Computed values

| Compound | Space group | Method | Result |
|---|---|---|---|
| Tl$_2$CuVCl$_6$ | P$\bar{3}$m1 | r2SCAN+U+rVV10 | effective density of valence states at 300 K 9.9e+20 per cm³; distance to the next valence band of its spin 0.00 eV; distance to the valence top of the other spin 0.11 eV |
| Fr$_2$NbF$_6$ | C2/m | r2SCAN | effective density of valence states at 300 K 2e+21 per cm³ |
| spinel CdCr$_2$S$_4$ | - | r2SCAN | effective density of valence states at 300 K 7.1e+20 per cm³; distance to the next valence band of its spin 0.00 eV; distance to the valence top of the other spin 0.12 eV |
| Tl2VHCl6 | #14 | r2SCAN+U+rVV10 | effective density of valence states at 300 K 1.6e+20 per cm³; distance to the next valence band of its spin 0.00 eV; distance to the valence top of the other spin 0.47 eV |
| haydeeite (Cu$_3$Mg(OH)$_6$Cl$_2$) | - | r2SCAN+rVV10 | effective density of valence states at 300 K 1.2e+20 per cm³; distance to the next valence band of its spin 0.32 eV; distance to the valence top of the other spin 0.20 eV |
| RbHgNpTe$_3$ | Cmcm | r2SCAN+rVV10 | effective density of valence states at 300 K 1.9e+19 per cm³; distance to the next valence band of its spin 0.00 eV; distance to the valence top of the other spin 0.87 eV |
| Ag$_3$Mn(IO$_3$)$_6$ | P$\bar{1}$ | r2SCAN | effective density of valence states at 300 K 5.2e+20 per cm³; distance to the next valence band of its spin 0.06 eV; distance to the valence top of the other spin 0.12 eV |
| Fe3O2F4 | Cmmm | r2SCAN+U | effective density of valence states at 300 K 1e+21 per cm³; distance to the next valence band of its spin 0.00 eV; distance to the valence top of the other spin 0.11 eV |